First-principles data

Q: What does r2SCAN give for Zr4AgAuC2 [Amm2]?
A: The energy above hull (E_hull) is 17 meV per atom, the cohesive energy (E_coh) is 6.25 eV per atom, the D(EF) is 0.62 per eV per atom, the unrenormalised electronic heat capacity coefficient is 11.60 mJ/(mol K²), the density is 8.61 g cm⁻³ and the formation enthalpy with spin-orbit coupling is -0.723 eV per atom.

Q: What does r2SCAN+DMFT at 600 K with a fixed double counting give for Mn4NbTi [P6_3mc] (double counting: fixed, bands: r2scan, kelvin: 600)?
A: The magnetic-ion character at the poorer band edge in DMFT, set to 0 if gapless or if a wide band determines the gap is 0.00 % and the electronic heat capacity coefficient by DMFT is 43.8 mJ/(mol K²).